Calculated properties

Compound  Symmetry  Method  Remark  Result
CsLaSe<sub>2</sub>  R-3m, No. 166  hybrid DFT (HSE06)  -  net moment per formula unit 0.00 μB
Fe<sub>7</sub>CoRh<sub>6</sub>  R-3, No. 148  DFT (r2SCAN)  -  total spin moment 30.99 μB/formula unit
LiTa<sub>3</sub>B<sub>8</sub>  P6/mmm, No. 191  DFT (r2SCAN)  -  magnetic moment per formula unit 0.00 μB
δ′-NbN  P63/mmc  DFT (r2SCAN)  -  total magnetic moment per formula unit 0.00 Bohr magnetons
Co<sub>5</sub>Ni<sub>26</sub>Si<sub>12</sub>  P321, No. 150  DFT (r2SCAN)  the magnetic order is undecided  magnetic moment 7.76 μB/formula unit
Zr3TiO8  Fmm2  r²SCAN+rVV10  -  net moment per formula unit 0.00 μB
SrMg<sub>8</sub>Ga<sub>4</sub>  I4/mmm, No. 139  BEEF-vdW  -  magnetic moment 0.00 μB/formula unit
GePH  R3m, No. 160  HSE06+D3  -  net moment 0.00 μB/formula unit
α-manganese(II) molybdate  C2/m, No. 12  PBE+U  in its own antiferromagnetic order  net magnetic moment 0.00 μB per formula unit
Hf<sub>3</sub>Ir<sub>4</sub>Si<sub>4</sub>  Immm, No. 71  DFT (LDA)  -  total magnetic moment per formula unit 0.00 μB
Ti<sub>2</sub>O<sub>3</sub>S  C2, No. 5  DFT (r2SCAN)  -  net moment per formula unit 0.00 μB
BeHf6N4  Cmcm  DFT (r2SCAN)  -  total spin moment 0.00 μB per formula unit
Pd2Zn5  C2/c  DFT (r2SCAN)  -  total magnetic moment 0.00 μB per formula unit
K<sub>3</sub>TaSe<sub>4</sub>  Pnma, No. 62  r²SCAN+rVV10  -  total spin moment 0.00 μB per formula unit
TiV<sub>2</sub>Fe<sub>5</sub>Ge<sub>2</sub>  R-3m, No. 166  DFT (r2SCAN)  -  total spin moment per formula unit 0.00 μB
Na2Fe3O8  C2/m  DFT (r2SCAN)  -  magnetic moment 2.01 μB/formula unit